## monoclinic Fe₂Ru₂Ir₅ [No. 12]
DFT (r2SCAN) results
mean Bader charge (Fe): 0.70 e
mean Bader charge (Ru): 0.14 e
mean Bader charge (Ir): -0.34 e

## YMnFeSi2 [I-4m2]
DFT (r2SCAN) results
shear modulus: 82.0 GPa
Young's modulus: 196 GPa
Poisson ratio: 0.19
density: 5.34 g/cm³
hydrostatic bulk modulus: 107 GPa
universal anisotropy index: 0.20

## sinoite (Si₂N₂O), N on the O site neighboring N on the O site (N_O–N_O)
DFT (r2SCAN) results
metastable transition level above valence band (0/-1): 1.71 eV
metastable transition level above valence band (-1/-2): 2.08 eV

## tetragonal Ti₂Pt₉Al [No. 123]
DFT (r2SCAN) results
permittivity at 633 nm (ε1): 19
permittivity at 633 nm (ε2): 39

## rhombohedral Bi₂MnTiO₆ [No. 146]
r²SCAN+U results
mean electron effective mass: 1.40 electron masses

## rhombohedral LaCo₃ [No. 166]
DFT (r2SCAN) results
bulk modulus: 90 GPa

## chalcopyrite CdSnAs₂, elements: As and Cd
r²SCAN+rVV10 results
energy of the cheapest swap of As and Cd: 2.53 eV

## a-ZrO₂ covered by Cu₃Al
r²SCAN with HSE06 band edges results
remark: a learned potential made the glass; doubtful
hole barrier: 3.988 eV

## trigonal BaPt₂O₆ [No. 162]
DFT (r2SCAN) results
rms displacement at 298 K (Ba, c): 0.086 Å
rms displacement at 298 K (Ba, perpendicular to c): 0.109 Å
rms displacement at 298 K (Pt, c): 0.094 Å
rms displacement at 298 K (Pt, perpendicular to c): 0.070 Å
rms displacement at 298 K (O, c): 0.117 Å
rms displacement at 298 K (O, perpendicular to c): 0.101 Å

## tetragonal Co₄Pd₃ [No. 139]
revTPSS results
largest atomic moment: 1.90 μB
magnetisation: 1.09 T
size of the spin polarisation at Fermi level: 60 %
lead of parallel spins over the best other order: 11 meV per magnetic atom

## tetragonal Ca₂AgAl₇ [No. 99], Pb-for-Ag substitution (Pb_Ag), 1 in 4
DFT (r2SCAN) results
remark: doubtful
substitution energy: 1.0 eV

## Fm-3m ZrC(100) on P-6m2 TaN(10-10)
r²SCAN+rVV10 results
work of separation: 1.20 J/m²
shortest distance across: 1.46 Å
contact potential: -1.34 eV

## tetragonal PbSnTe₂ [No. 123], electrons
r²SCAN + SOC results
remark: The undoped crystal's own electrons and holes change the coefficient by 10 μV/K or more up to 10¹⁹ per cm³ at 300 K, up to 10¹⁹ at 600 K and up to 10²⁰ at 900 K, and the second set's often at heavier doping and lower temperature too. Those values, of which some even have their sign reversed, hang on the gap, and on giving electrons and holes the same relaxation time. r2SCAN usually makes a gap too narrow. HSE06 gives these bands a gap of 0.04 eV
Seebeck coefficient at 900 K (doping 1e+19 per cm³): 6 μV/K
Seebeck coefficient at 900 K (doping 1e+20 per cm³): -115 μV/K
Seebeck coefficient at 900 K (doping 1e+21 per cm³): -109 μV/K

## orthorhombic PdCrO₄ [No. 65]
DFT (r2SCAN) results
vibrational free energy (50 K): 77 meV/atom
vibrational free energy (100 K): 77 meV/atom
vibrational free energy (200 K): 71 meV/atom
vibrational free energy (298 K): 59 meV/atom
vibrational free energy (600 K): -12 meV/atom
vibrational free energy (1000 K): -160 meV/atom

## I4/mmm Gd2BiO2(001) on R-3m NaTmS2(10-14)
r²SCAN+rVV10 results
shortest distance across: 2.82 Å
interface dipole: 1.09 eV

## beta-Ga₂O₃ [No. 12], Si-for-Ga substitution neighboring a Si-for-Ga substitution (Si_Ga–Si_Ga)
hybrid DFT (HSE06) results
net spin moment (charge +2): 0 μB